Simulation summary

Task: estimate the PBEsol+SOC result for the Li-Pt-In compound Li2PtIn [F-43m].
Answer: superconducting gap 0.021 meV, London penetration depth 34 nm, coherence length 6500 nm, Sommerfeld coefficient with phonon enhancement 4.7 mJ/(K² mol of formula units), states of both spins at Fermi level 0.36 per eV per atom and plasma energy 6.9 eV

Q: What does DFT-r2SCAN give for the Sr-Rh-Pt compound SrRhPt [Imma]?
A: The bulk modulus is 128 GPa.

Q: What does DFT-r2SCAN give for the calcium silver germanide Ca2AgGe [P4/mmm]?
A: The reflectance (450 nm) is 48 %, the reflectance (550 nm) is 65 %, the reflectance (633 nm) is 65 % and the reflectance (650 nm) is 66 %.

Task: estimate the DFT-r2SCAN result for CaLaPdGa [Amm2].
Answer: bulk modulus 51 GPa